Simulation summary

* ZnPtRhSr2 (Imm2, orthorhombic): r²SCAN imaginary part of the interband dielectric function at 0.5 eV 31, imaginary part of the interband dielectric function at 0.75 eV 27, imaginary part of the interband dielectric function at 1 eV 18, imaginary part of the interband dielectric function at 1.25 eV 16, imaginary part of the interband dielectric function at 1.5 eV 18, imaginary part of the interband dielectric function at 2 eV 12
* CuPd6Zr (P4/mmm, tetragonal): r²SCAN imaginary part of the interband dielectric function at 3 eV 18, imaginary part of the interband dielectric function at 5 eV 6.4
* AgCu7 (Fm-3m, cubic): r²SCAN imaginary part of the interband dielectric function at 0.5 eV 7.3, imaginary part of the interband dielectric function at 0.75 eV 2.0, imaginary part of the interband dielectric function at 1 eV 0.77, imaginary part of the interband dielectric function at 1.25 eV 0.35, imaginary part of the interband dielectric function at 1.5 eV 0.24, imaginary part of the interband dielectric function at 2 eV 6.9
* Ga2Pd4MgLa (R-3m, rhombohedral): r²SCAN imaginary part of the interband dielectric function at 0.5 eV 105, imaginary part of the interband dielectric function at 0.75 eV 53, imaginary part of the interband dielectric function at 1 eV 42, imaginary part of the interband dielectric function at 1.25 eV 28, imaginary part of the interband dielectric function at 1.5 eV 15, imaginary part of the interband dielectric function at 2 eV 8.8
* InZnY (P-6m2, hexagonal): r²SCAN imaginary part of the interband dielectric function at 3 eV 14, imaginary part of the interband dielectric function at 5 eV 7.3
* GaGd (Cmcm, orthorhombic): r²SCAN imaginary part of the interband dielectric function at 0.5 eV 21, imaginary part of the interband dielectric function at 0.75 eV 18, imaginary part of the interband dielectric function at 1 eV 17, imaginary part of the interband dielectric function at 1.25 eV 17, imaginary part of the interband dielectric function at 1.5 eV 18, imaginary part of the interband dielectric function at 2 eV 13
* Al2CuFe (P4/mmm, tetragonal): r²SCAN imaginary part of the interband dielectric function at 0.5 eV 41, imaginary part of the interband dielectric function at 0.75 eV 22, imaginary part of the interband dielectric function at 1 eV 19, imaginary part of the interband dielectric function at 1.25 eV 33, imaginary part of the interband dielectric function at 1.5 eV 33, imaginary part of the interband dielectric function at 2 eV 17
* Al4Ag4Ca3 (I-43m, cubic): r²SCAN imaginary part of the interband dielectric function at 0.5 eV 25, imaginary part of the interband dielectric function at 0.75 eV 25, imaginary part of the interband dielectric function at 1 eV 59, imaginary part of the interband dielectric function at 1.25 eV 31, imaginary part of the interband dielectric function at 1.5 eV 24, imaginary part of the interband dielectric function at 2 eV 24